Computed values

formula	space group	method	result
CdCoO2	P4/mmm	GGA-PBEsol	volume of the unit cell (Z = 1) 45.36 Å³; volume per atom 11.34 Å³
ZrTa2O7	P1	r2SCAN+rVV10	cell volume V (70 atoms) 858.2 Å³; volume per atom 12.26 Å³
O6Ti3V	R3	r2SCAN+rVV10	conventional cell volume (hexagonal axes, Z = 3) 306.9 Å³
Al5BN3P3	Cm	r²SCAN	cell volume V (24 atoms) 334.1 Å³; volume per atom 13.92 Å³
KSbTe2	R3m	PET-OMat-S (machine-learned potential)	conventional cell volume (hexagonal axes) 441.7 Å³; number of atoms in the cell 12
GaAl3Sb4	Pm	DFT-LDA	cell volume (8 atoms) 225.5 Å³
MoP	P6_3/mmc	GGA-PBEsol	unit cell volume (4 atoms) 56.52 Å³
GeO4W	I-4m2	RPBE	unit cell volume (12 atoms) 177.0 Å³
CaMgVI6	P312	r2SCAN+D3(BJ)	volume of the unit cell (9 atoms) 322.4 Å³
ClCsI5RbSn	Imm2	r²SCAN	cell volume (Z = 2) 784.1 Å³; volume per atom 43.56 Å³
molysite (Cl3Fe)	-	r2SCAN+U	unit cell volume (hexagonal axes, Z = 6) 593.0 Å³
Sc3Ti	P63/mmc	r²SCAN	volume of the conventional unit cell 183.6 Å³; number of atoms in the cell 8